First-principles data

Cs2SBr4 (P4/mmm) by r2SCAN+rVV10 → volume of the conventional unit cell 284.2 Å³, number of atoms in the cell 7, volume per atom 40.60 Å³
Ti$_2$HfBaO$_7$ (Imma, orthorhombic) by GGA-PBEsol → volume of the conventional unit cell 533.8 Å³, number of formula units Z 4
Pb$_3$SeTe$_2$ (I4/mmm, tetragonal) by PET-OMAD-S (machine-learned potential) → volume of the conventional unit cell (12 atoms) 382.3 Å³
Al$_2$Cu$_3$Ni (C2/m, monoclinic) by r²SCAN → volume of the conventional unit cell (12 atoms) 149.2 Å³
AgCu$_3$Ta$_6$ (Amm2, orthorhombic) by GGA-PBEsol → volume of the conventional unit cell 315.8 Å³, number of atoms in the cell 20
LiPdV$_2$ (P4/mmm, tetragonal) by HSEsol → volume of the conventional unit cell (4 atoms) 50.59 Å³
MnMg$_3$O$_4$ (Pmmm, orthorhombic) by rigid-ion Morse (force field) → volume of the conventional unit cell 79.00 Å³, number of formula units Z 1, volume per atom 9.875 Å³
Ir$_2$Rh$_3$Sr$_2$B$_4$ (Fmmm, orthorhombic) by r²SCAN → volume of the conventional unit cell 631.4 Å³, number of atoms in the cell 44, volume per atom 14.35 Å³
Sr2ScBi2 (Ibam) by r2SCAN+rVV10 → volume of the conventional unit cell 725.2 Å³, number of formula units Z 4, volume per atom 36.26 Å³
Sn$_5$Si$_2$C (Cmm2, orthorhombic) by HSEsol → volume of the conventional unit cell (16 atoms) 394.1 Å³
bct Sn (I4/mmm) by GGA-PBEsol → volume of the conventional unit cell (2 atoms) 52.13 Å³
TiPdSi (P-62m) by r²SCAN → volume of the conventional unit cell (9 atoms) 132.8 Å³, volume per atom 14.75 Å³
gamma-copper monoiodide (F-43m, cubic) by r²SCAN → volume of the conventional unit cell 218.5 Å³, number of atoms in the cell 8
SnHf$_2$GeO$_8$ (P2/m, monoclinic) by GGA-PBEsol → volume of the conventional unit cell (12 atoms) 139.4 Å³
bismuth thiobromide (BiSBr) (P3m1, trigonal) by rev-vdW-DF2 → volume of the conventional unit cell 89.47 Å³, number of formula units Z 1
SrO4Br2 (Ccce) by vdW-DF-cx (remark: doubtful: it relaxed to a cell whose proportions differ from the given one's by over 8%) → volume of the conventional unit cell (Z = 4) 470.3 Å³
SnCuBaS$_4$ (I4mm, tetragonal) by revPBE → volume of the conventional unit cell 359.4 Å³, number of formula units Z 2
CBrN (R3m) by rVV10 → volume of the conventional unit cell (hexagonal axes) 190.9 Å³, number of formula units Z 3
Pb7Sn3 (C2/m) by r²SCAN → volume of the conventional unit cell 602.0 Å³, number of atoms in the cell 20
Au$_2$RhLu (P4/mmm, tetragonal) by LDA → volume of the conventional unit cell (4 atoms) 67.16 Å³
ScCdSbTe (R3m, rhombohedral) by PET-OMat-S (machine-learned potential) → volume of the conventional unit cell (hexagonal axes, 12 atoms) 435.6 Å³
CaMg$_3$O$_4$ (Pmmm, orthorhombic) by GGA-PBEsol → volume of the conventional unit cell (Z = 1) 84.09 Å³
K2YScSe4 (P2/m) by r2SCAN+rVV10 → volume of the conventional unit cell (Z = 1) 217.2 Å³, volume per atom 27.15 Å³
DyRhO3 (Pnma) by r²SCAN → volume of the conventional unit cell 227.4 Å³, number of atoms in the cell 20, volume per atom 11.37 Å³